Calculations on rhombohedral manganese carbodiimide (MnCN$_{2}$) [R$\bar{3}$m] with r2SCAN, with HSE06's ε∞ yield a wavenumber of the highest vibrational mode at the Brillouin zone center with TO–LO splitting of 2230 cm-1 and a birefringence in the static limit of 0.87.